First-principles data

SrLaGa3O7 (space group Cmm2) by r2SCAN meta-GGA -> volume of the unit cell 691.7 Å³, number of formula units Z 4
zinc-blende SrO (space group F-43m, No. 216) by TPSS -> volume of the unit cell (8 atoms) 176.9 Å³, volume per atom 22.11 Å³
palladium thallium selenide (Pd3Tl2Se2) (space group R-3m, No. 166) by r2SCAN meta-GGA -> volume of the unit cell (hexagonal axes, 21 atoms) 446.7 Å³, volume per atom 21.27 Å³
CClN (space group R3m, No. 160) by rVV10 -> volume of the unit cell (hexagonal axes, 9 atoms) 172.0 Å³, volume per atom 19.11 Å³
NbWS2Se2 (space group P3m1, No. 156) by PBE+D3(BJ) -> volume of the unit cell (6 atoms) 115.1 Å³, volume per atom 19.18 Å³
ordered InAs0.75Sb0.25 (space group Pmm2, No. 25) by PET-OMat-S (machine-learned potential) -> volume of the unit cell (8 atoms) 250.5 Å³
CoNiGeSi (space group Pmn21, No. 31) by CHGNet 0.3.0 (machine-learned potential) -> volume of the unit cell (Z = 2) 101.5 Å³, volume per atom 12.69 Å³
LiMnGe (space group P21/m) by r2SCAN meta-GGA -> volume of the unit cell 96.12 Å³, number of atoms in the cell 6
Sn2O4Se (space group P21, No. 4) by r2SCAN+rVV10 -> volume of the unit cell (70 atoms) 1032 Å³, volume per atom 14.75 Å³
lithium tungsten oxide (Li4WO4) (space group I4/m, No. 87) by MACE-MPA-0 (machine-learned potential) (remark: doubtful: it relaxed to a cell whose proportions differ from the given one's by over 8%) -> volume of the unit cell (Z = 2) 207.7 Å³, volume per atom 11.54 Å³
RbSn2(AsO4)3 (space group R-3c, No. 167) by r2SCAN meta-GGA -> volume of the unit cell (hexagonal axes, Z = 6) 1663 Å³
ordered Sn1.5Ge0.5C5 (space group R3m, No. 160) by r2SCAN meta-GGA -> volume of the unit cell (hexagonal axes) 470.9 Å³, number of atoms in the cell 42
hafnium zirconium oxide (HfZrO) (space group P3m1, No. 156) by DFT-LDA -> volume of the unit cell 44.96 Å³, number of formula units Z 1
CdMnSSe (space group Cm) by PET-OMat-S (machine-learned potential) (remark: doubtful) -> volume of the unit cell (8 atoms) 207.6 Å³, volume per atom 25.96 Å³
calcium aluminum chromium oxide (Ca2AlCrO5) (space group Ima2, No. 46) by r2SCAN+U -> volume of the unit cell 423.4 Å³, number of formula units Z 4, volume per atom 11.76 Å³
BiSb3Te6 (space group Cm, No. 8) by SCAN+rVV10 -> volume of the unit cell (Z = 2) 674.2 Å³
Li2CaGeO4 (space group I-42m, No. 121) by r2SCAN+rVV10 -> volume of the unit cell 171.2 Å³, number of atoms in the cell 16
Li-Au-Ag-Al compound LiAuAgAl (space group F-43m, No. 216) by PET-OMat-S (machine-learned potential) -> volume of the unit cell 259.5 Å³, number of atoms in the cell 16, volume per atom 16.22 Å³
SnN (space group P-62m) by HSE06 hybrid DFT -> volume of the unit cell (6 atoms) 84.49 Å³
SrCuIn3 (space group I4mm) by r2SCAN meta-GGA -> volume of the unit cell 248.3 Å³, number of formula units Z 2
thallium mercury indium bromide (TlHg2InBr8) (space group P-1, No. 2) by r2SCAN+rVV10 -> volume of the unit cell 387.2 Å³, number of atoms in the cell 12, volume per atom 32.27 Å³
tungsten niobium carbide (W2NbC3) (space group P-3m1, No. 164) by DFT (PBE) -> volume of the unit cell (6 atoms) 64.29 Å³, volume per atom 10.72 Å³
Nb-W-Rh compound Nb6WRh (space group I4/mmm, No. 139) by r2SCAN meta-GGA -> volume of the unit cell (16 atoms) 274.6 Å³
Ba2SrCaAg (space group P4/mmm) by PET-OMat-S (machine-learned potential) -> volume of the unit cell (5 atoms) 258.4 Å³